Calculated properties

SnSeS (P4/mbm) by HSE06 => volume of the conventional unit cell (12 atoms) 289.4 Å³, volume per atom 24.12 Å³
IrCo3 (P63/mmc) by GGA-PBE => cell volume V 94.20 Å³, number of atoms in the cell 8
K2BeZnAs2 (Pmmn) by r2SCAN+rVV10 => cell volume (Z = 2) 288.5 Å³
Zr8La (I4/mmm) by GGA-PBEsol => cell volume (Z = 2) 415.8 Å³
Ge3Si5 (Cm) by GFN1-xTB (tight binding) => volume of the conventional unit cell 365.7 Å³, number of atoms in the cell 16
InAlB2O6 (R-3) by r²SCAN => cell volume V (hexagonal axes, 30 atoms) 273.9 Å³
GeCSi6 (Cm) by GGA-PBEsol => cell volume V (Z = 2) 281.8 Å³
Li2CO3 (Cmc21) by r2SCAN0 => unit-cell volume (24 atoms) 221.0 Å³, volume per atom 9.210 Å³
α-Sn by r²SCAN => volume of the conventional unit cell 283.4 Å³, number of atoms in the cell 8
LaB2C2 (P4/mbm) by GGA-PBEsol => cell volume V 113.3 Å³, number of atoms in the cell 10, volume per atom 11.33 Å³
SbTe2 (P-3m1) by vdW-DF-cx => unit cell volume 93.18 Å³, number of atoms in the cell 3
Sn2TlPtBa (Imm2) by MACE-MPA-0 (machine-learned potential) => cell volume (10 atoms) 285.5 Å³
AlIn2Zr (I4/mmm) by PET-OMat-S (machine-learned potential) => volume of the unit cell (8 atoms) 168.1 Å³, volume per atom 21.01 Å³
2H-GaSb by r²SCAN => unit cell volume (Z = 2) 115.3 Å³, volume per atom 28.82 Å³
N4S4O2 (P21/c) by r2SCAN+rVV10 => unit cell volume (Z = 4) 635.2 Å³
TiZrO4 (P2/c) by GGA-PBEsol => unit cell volume (12 atoms) 153.0 Å³
ScMg2SbN4 (P2/c) by r2SCAN+rVV10 => cell volume V 174.2 Å³, number of atoms in the cell 16, volume per atom 10.89 Å³
FeBaO3 (R3m) by r²SCAN => volume of the conventional unit cell (hexagonal axes, Z = 12) 780.6 Å³
Y2Ge3 (Immm) by r²SCAN => cell volume 218.0 Å³, number of formula units Z 2
Li5Te2Br (R3m) by HSEsol => unit cell volume (hexagonal axes) 554.2 Å³, number of atoms in the cell 24
PdCo3Si4 (R3) by GFN1-xTB (tight binding) => conventional cell volume (hexagonal axes) 294.8 Å³, number of atoms in the cell 24
MoHgNSb (P3m1) by MACE-MPA-0 (machine-learned potential) => unit cell volume (4 atoms) 106.0 Å³
RbLiHfS3 (Cmcm) by r²SCAN => unit cell volume 547.7 Å³, number of formula units Z 4
NbScSr2O6 (Amm2) by SevenNet-l3i5+D3(BJ) (machine-learned potential) => volume of the conventional unit cell 272.3 Å³, number of atoms in the cell 20
KSb2 (Fd-3m) by MACE-MPA-0 (machine-learned potential) => cell volume 775.5 Å³, number of formula units Z 8, volume per atom 32.31 Å³
SrV4O8 (C2/m) by r2SCAN+U => volume of the conventional unit cell (Z = 2) 354.1 Å³
Ta2GeSi3 (C2) by r²SCAN => volume of the unit cell 179.7 Å³, number of atoms in the cell 12
Si3PON5 (P1) by r²SCAN => volume of the conventional unit cell 115.1 Å³, number of atoms in the cell 10
Al5InN6 (P3m1) by MACE-MPA-0 (machine-learned potential) => cell volume 137.5 Å³, number of formula units Z 1
W2ScCuO8 (P2) by CHGNet 0.3.0+D3(BJ) (machine-learned potential) => volume of the conventional unit cell 139.7 Å³, number of atoms in the cell 12
GeBiSbS4 (I-4m2) by GGA-PBE => unit cell volume 348.7 Å³, number of atoms in the cell 14, volume per atom 24.90 Å³
Zn4CdS4Te (R3m) by Stillinger-Weber (force field) => cell volume (hexagonal axes) 678.9 Å³, number of atoms in the cell 30